Calculated properties

Within DFT (r2SCAN), Pr₃InO [#221] is found to have a shear modulus G of 45.0 GPa, an E-modulus of 113 GPa, a Poisson's ratio (μ) of 0.26, a ρ_calc of 7.27 g/cm³, a bulk modulus of 77.0 GPa and an elastic anisotropy index Aᵁ of 0.04.
Within DFT (r2SCAN), interstitial W diffusion in orthorhombic YF₃ [#62] (q = +2, unpaired electrons: 2) is found to have an E_m along [0 1 0] of 1.79 eV and an upper limit of the migration energy for three-dimensional diffusion of 2.21 eV.